Calculated properties

## KSb(BO3)2 (space group R-3), temperature: 300
r2SCAN results
lattice thermal conductivity in its best direction at 300 K by the Boltzmann equation in r2SCAN: 10.09 W/(m K)
lattice thermal conductivity in r2SCAN at 300 K in the worst direction: 1.82 W/(m K)
ratio of the lattice thermal conductivity in r2SCAN at 300 K in the best direction to that in the worst: 5.5
mean lattice thermal conductivity with one isotope of each element at 300 K by the Boltzmann equation in r2SCAN: 7.43 W/(m K)
mean width of the phonons, as a share of their frequency, at 300 K by the Boltzmann equation in r2SCAN: 1.4 %
share of the lattice thermal conductivity that is tunnelling between modes at 300 K by the Boltzmann equation in r2SCAN: 3 %

## tetragonal Zn₂TiO₄, temperature: 300
r2SCAN results
lattice thermal conductivity in its best direction at 300 K by the Boltzmann equation in r2SCAN: 5.18 W/(m K)
mean lattice thermal conductivity with one isotope of each element at 300 K by the Boltzmann equation in r2SCAN: 5.02 W/(m K)
share of the heat-carrying phonons' scattering that is by four-phonon collisions at 300 K by the Boltzmann equation in r2SCAN: 9 %
free path beyond which half of the heat is carried at 300 K by the Boltzmann equation in r2SCAN: 86.9 nm